At the r2SCAN meta-GGA level, orthorhombic AlPt2Ti (No. 59) shows a reflectance at a wavelength of 450 nm of 48 %, a reflectance at a wavelength of 550 nm of 48 %, a reflectance at a wavelength of 633 nm of 54 % and a reflectance at a wavelength of 650 nm of 55 %.
At the r2SCAN meta-GGA level, rhombohedral AlIrSc4Zn2 (No. 166) shows an elastic shear modulus of 50.4 GPa, a tensile modulus of 129 GPa, a Poisson ratio (ν) of 0.28, a crystallographic density Dx of 6.07 g/cm3, a bulk modulus (K) of 99.5 GPa and a universal anisotropy index A^U of 1.4.
According to r2SCAN meta-GGA, monoclinic Ca2Rh2Sb (No. 15) has a spectral width of the indefinite-permittivity range of 0.00 eV and a mean ε2 over 800–2500 nm (interband only, no Drude term) of 30.
According to r2SCAN meta-GGA, monoclinic Au4Ba3Si4 (No. 12) has a reflectance at a wavelength of 450 nm of 35 %, a reflectance at a wavelength of 550 nm of 48 %, a reflectance at a wavelength of 633 nm of 56 % and a reflectance at a wavelength of 650 nm of 57 %.
At the r2SCAN meta-GGA level, cubic La6Pt13Zn4 (No. 229) shows a main component Vzz of the EFG tensor at La of 12.2 ×10²¹ V/m², an EFG asymmetry (La) of 0.00, a magnitude of CQ(La) of 60.6 MHz, a highest La NQR frequency of 13.0 MHz, a main component Vzz of the EFG tensor at Zn of 10.6 ×10²¹ V/m² and an EFG asymmetry (Zn) of 0.00.
At the r2SCAN meta-GGA level, tetragonal zinc tetracyanonickelate (ZnNi(CN)4) (No. 132) shows an ion-clamped dielectric constant of 2.68, an ε_ionic of 0.77, a refr. index of 1.64, a linear birefringence of 0.135, a sub-gap reflectivity R of 0.058 and an electronic part of the polarisability (αel) of 15.2 Å³ per formula unit.
At the r2SCAN meta-GGA level, tetragonal Rh2SbSnSr (No. 129) shows a bulk modulus (K) of 92.9 GPa.
At the r²SCAN+rVV10 with HSE06 band edges level, P-4m2 AlInAs2(112) [zincblende (110)] on P63/mmc MoS2(0001) shows a hole barrier from the film into the substrate of 0.279 eV and an electron barrier from the substrate into the film of 0.231 eV.
At the r²SCAN+rVV10 and r²SCAN level, chalcopyrite AgGaSe2 (I-42d) shows an electron Fröhlich coupling constant of 0.250, an electron polaron binding energy of 6.4 meV, a m*_pol (electron) of 0.10 m_0, a Fröhlich electron-phonon coupling parameter for holes of 0.514, an Eb (hole polaron) of 13 meV and an average energy of the polar longitudinal-optic modes of 25 meV.
At the r²SCAN+rVV10 level, triclinic Mo2O11PbSe2 (No. 2) (remark: without LO-TO splitting) shows a highest phonon wavenumber at q = 0 (without LO–TO splitting) of 980 cm⁻¹.
At the r2SCAN meta-GGA level, cubic GeMoRu (No. 216) shows a crystallographic density Dx of 8.94 g/cm3, a formation energy with respect to competing phases of 50 meV per atom and a cohesion energy of 5.42 eV/atom.
At the r2SCAN meta-GGA level, cubic RhSnV6 (No. 200) shows a computed Eg (with SOC) of 0.00 eV.